When Ge3P4 [P-43m, no. 215] is calculated with DFT (r2SCAN) (remark: signs depend on the cell's orientation), the piezo coefficient d14 is 4.6 pC/N.
When NiAgBr6 [C2/m, no. 12] is calculated with HSE06+D3(BJ) (remark: doubtful: it includes the strain energy of another functional's geometry), the formation enthalpy is -0.4 eV/atom.
We ran hybrid DFT (HSE06) on Sr2ScTaS6 [P21/c, no. 14] and found that its calculated smallest valence-to-conduction band separation at the same k-point is 1.73 eV, its calculated fundamental gap including spin–orbit effects is 1.63 eV and its calculated smallest direct gap including spin–orbit coupling (SOC) is 1.63 eV.
When HgZnSe2 [Cm] is calculated with r2SCAN+rVV10, the energy above hull (E_hull) is 23 meV/atom, the cohesive energy is 2.48 eV/atom, the ρ is 6.92 g/cc and the formation enthalpy with spin-orbit coupling is -0.525 eV/atom.
We ran r2SCAN+U on K2UCl5 [Pnma, no. 62] and found that its occupied Cl 3p band centre relative to the VBM is -3.95 eV.
When CaLaPdPt [Amm2, no. 38] is calculated with DFT (r2SCAN), the Ca-site Vzz is 0.68 ×10²¹ V/m², the quadrupole asymmetry parameter for calcium is 0.13, the magnitude of e²qQ/h at the Ca site is 0.672 MHz, the maximum calcium nuclear quadrupole resonance (NQR) frequency is 0.144 MHz and the La-site Vzz is 1.64 ×10²¹ V/m².
We ran DFT (r2SCAN) on Ba3Al2TiO4(BO3)2F2 [Amm2, no. 38] and found that its calculated smallest valence-to-conduction band separation at the same k-point is 3.95 eV.
We ran r2SCAN+rVV10 on Pn-3m SiC2N4(111) on P-421m BaTe3(101) and found that its shortest interatomic distance across the interface is 2.50 Å.
When a self-trapped hole (STH) in beta-boron oxide is calculated with DFT (r2SCAN), the trapping energy is 1.02 eV, the energy level above the valence band maximum is 2.66 eV, the distortion energy E_dist is 1.64 eV and the hopping energy barrier E_hop is 0.51 eV.
We ran r2SCAN with HSE06 band edges on Li_Zn in Cd3ZnO4 [Pmn21, no. 31] (in the growth that favours it most) and found that its formation energy (charge +1, Fermi level at VBM) is 1.72 eV and its formation energy (charge -1, Fermi level at VBM) is 2.21 eV.
We ran DFT-PBEsol on Ti2CuSb3 [P-4m2, no. 115] and found that its bulk modulus B0 is 106 GPa.
When manganese germanium diphosphide chalcopyrite is calculated with OFR2, the formation enthalpy is -0.1 eV/atom.
When Y3Mg2RhPt2Zn [Amm2, no. 38] is calculated with DFT (r2SCAN), the reflectance at a wavelength of 450 nm is 46 %, the reflectance at a wavelength of 550 nm is 45 %, the reflectance at a wavelength of 633 nm is 61 % and the reflectance at a wavelength of 650 nm is 62 %.
We ran HISS on NbMo2Cu [P4/mmm, no. 123] and found that its cell volume per atom is 15 A^3/atom.
We ran PBEsol+DMFT on Ta substituting for Ga in B2 CoGa [Pm-3m] (1 in 16) and found that its maximum long-time d-shell magnetic moment in the paramagnetic phase is 0.282 μB and its maximum short-time (τ = 0) d-shell moment is 1.388 μB.
When Mn3P [I-4, no. 82] is calculated with DFT (r2SCAN), the P-site Vzz is 1.43 ×10²¹ V/m² and the quadrupole asymmetry parameter for phosphorus is 0.82.
We ran r2SCAN+D3(BJ) on C14H12F12I2N2 [P-1, no. 2] (at 6 GPa) (remark: doubtful) and found that its me* is 4.92 m0.
When MnCoAl2 [P4/mmm, no. 123] is calculated with DFT (r2SCAN), the net magnetization is 0.6 Bohr magnetons per atom.
We ran DFT (r2SCAN) on LaRu2Ga2B [P4/mmm, no. 123] and found that its calculated band gap is 0.0 eV.
We ran EAM (force field) on Ta6NiPt3 [Amm2] (+0.75% biaxial strain in the (100) plane) and found that its frequency of the lowest Γ-point optical mode (negative values denote imaginary frequencies) is 39.50 cm⁻¹.
When Mg3IrIn [P21/m] is calculated with DFT (r2SCAN), the average QTAIM atomic volume of Mg is 6.5 Å^3, the average QTAIM atomic volume of Ir is 43.8 Å^3 and the average QTAIM atomic volume of In is 28.6 Å^3.
We ran r2SCAN with HSE06 band edges on crystalline Al3Ta on amorphous Al2O3 with 2 O/nm² between them (remark: a learned potential made the glass; doubtful) and found that its p-type barrier height is 4.69 eV.
When BaPd2As2 [P4/mmm] is calculated with DFT (r2SCAN), the imaginary part of the interband dielectric function at 3 eV is 7.2 and the imaginary part of the interband dielectric function at 5 eV is 6.1.
We ran DFT (r2SCAN) on Mn4AsP3 [Pmm2, no. 25] and found that its ρ × λ (worst axis) is 34.2 ×10⁻¹⁶ Ω m².